r2SCAN+rVV10 with HSE06 band edges gives a tellurium-on-indium antisite defect in AlInTe3 in Cc, No. 9 (remark: further charges may be stable) a trap level E_t − E_v (0/-1) of 0.63 eV, a trap depth E_c − E_t (0/-1) of 0.98 eV, a trap level E_t − E_v (-1/-2) of 1.36 eV, a trap depth E_c − E_t (-1/-2) of 0.25 eV, a trap level E_t − E_v (-2/-3) of 1.40 eV and a trap depth E_c − E_t (-2/-3) of 0.20 eV.